{"formula": "Cl₂Hg₂In₄O₂S₄Se", "sg": "P1", "xc": "Meep, on r2SCAN+rVV10 with the gap of HSE06", "wire grid's extinction ratio at 193 nm [dB]": 36.0, "wire grid's transmittance at 193 nm [%]": 28}